When 8H hexagonal perovskite LiBa$_4$Nb$_3$O$_{12}$ is calculated with r²SCAN+rVV10, the volume of the conventional unit cell (Z = 2) is 551.6 Å³.
When 19H-SiC in P3m1 is calculated with DFT-PBE, the volume of the unit cell is 400.8 Å³ and the number of atoms in the cell is 38.
When LiMg$_4$B$_3$N$_6$ in Im-3m, no. 229 is calculated with PET-OMat-S (machine-learned potential), the cell volume (Z = 2) is 296.9 Å³ and the volume per atom is 10.60 Å³.
We ran DFT-r2SCAN on K$_2$Hg$_3$V$_2$O$_8$(OH)$_2$ in C2/m, no. 12 and found that its unit-cell volume (38 atoms) is 577.6 Å³.
We ran PET-MAD-S 1.6 (machine-learned potential) on the Zr-Nb-Ag compound ZrNbAg$_6$ in Amm2, no. 38 and found that its unit-cell volume is 875.6 Å³, its number of formula units Z is 6 and its volume per atom is 18.24 Å³.
We ran Stillinger-Weber (force field) on CdHgZn2S4 in Pm and found that its unit cell volume is 178.2 Å³ and its number of atoms in the cell is 8.
We ran DFT-HSE06 on In$_2$BP$_2$As in Cm, no. 8 and found that its volume of the unit cell (12 atoms) is 250.5 Å³.
We ran PET-OMat-S (machine-learned potential) on the indium gallium aluminum nitride In$_2$GaAlN$_4$ in Aem2, no. 39 and found that its volume of the unit cell is 429.7 Å³ and its number of formula units Z is 4.